[r2SCAN] AgAu₈Ga₆ [#148]: real permittivity ε′ at 633 nm = -22, absorptive part ε_2 of the complex permittivity for 633 nm light = 15
[r2SCAN] Mg₆Ag₅Au [#65]: real permittivity ε′ at 633 nm = -16, absorptive part ε_2 of the complex permittivity for 633 nm light = 19
[r2SCAN+rVV10] InTe₂ [#12]: real permittivity ε′ at 633 nm = 13, absorptive part ε_2 of the complex permittivity for 633 nm light = 12
[r2SCAN] Ca₃Au₃Ga₈ [#12]: real permittivity ε′ at 633 nm = -11, absorptive part ε_2 of the complex permittivity for 633 nm light = 23
[r2SCAN] Ba₃AlSb₂O₉ [#164]: real permittivity ε′ at 633 nm = 3.2, absorptive part ε_2 of the complex permittivity for 633 nm light = 2.1
[r2SCAN] CuHgCr4S8 [F-43m]: real permittivity ε′ at 633 nm = 11, absorptive part ε_2 of the complex permittivity for 633 nm light = 6.3
[r2SCAN] Ba₃Pt₂Sn₇ [#65]: real permittivity ε′ at 633 nm = -4.9, absorptive part ε_2 of the complex permittivity for 633 nm light = 17
[r2SCAN] CaPdPtGa₅ [#44]: real permittivity ε′ at 633 nm = -13, absorptive part ε_2 of the complex permittivity for 633 nm light = 27
[r2SCAN] Ni3Au2Al2 [R-3m]: real permittivity ε′ at 633 nm = -7.1, absorptive part ε_2 of the complex permittivity for 633 nm light = 13
[r2SCAN] LaMnNiP₂ [#119]: real permittivity ε′ at 633 nm = 3.8, absorptive part ε_2 of the complex permittivity for 633 nm light = 17
[r2SCAN] La₃Rh₇Pt₂ [#166]: real permittivity ε′ at 633 nm = -8.6, absorptive part ε_2 of the complex permittivity for 633 nm light = 27
[r2SCAN] BaPt2Cu [R3m]: real permittivity ε′ at 633 nm = 0.50, absorptive part ε_2 of the complex permittivity for 633 nm light = 12
[r2SCAN] Y₂Rh₄In₃ [#64]: real permittivity ε′ at 633 nm = -3.5, absorptive part ε_2 of the complex permittivity for 633 nm light = 19
[r2SCAN] Ir₂Si [#62]: real permittivity ε′ at 633 nm = 6.8, absorptive part ε_2 of the complex permittivity for 633 nm light = 25
[r2SCAN] BaMg₅Au₃ [#63]: real permittivity ε′ at 633 nm = -14, absorptive part ε_2 of the complex permittivity for 633 nm light = 12
[r2SCAN] NdPtSn [P-62m]: real permittivity ε′ at 633 nm = 7.0, absorptive part ε_2 of the complex permittivity for 633 nm light = 23